Calculated properties

HfTi2Pt4As4 in No. 121
functional: PBE0-1/3+SOC
conventional cell volume: 419.4 Å³
number of formula units Z: 2

NiAu2AgIn2 in No. 160
functional: PET-OMat-S (machine-learned potential)
cell volume V (hexagonal axes): 382.4 Å³
number of atoms in the cell: 18
volume per atom: 21.25 Å³

ordered Sn0.25Si0.25Ge0.5 in No. 115
functional: DFT (PBE)
volume of the unit cell: 103.2 Å³
number of atoms in the cell: 4

BaTiSeS2 in C2221
functional: HSE06 hybrid DFT
unit cell volume: 485.4 Å³
number of atoms in the cell: 20

SnGe4STe4 in R3m
functional: rev-vdW-DF2
volume of the conventional unit cell (hexagonal axes): 811.0 Å³
number of formula units Z: 3

YScCd in No. 107
functional: SevenNet-l3i5 (machine-learned potential)
unit cell volume: 153.2 Å³
number of formula units Z: 2

InS in Pnnm
functional: HSE06 hybrid DFT
unit cell volume (Z = 4): 204.3 Å³

Fe4CoPd3 in No. 123
functional: r2SCAN meta-GGA
unit cell volume (Z = 1): 105.3 Å³
volume per atom: 13.16 Å³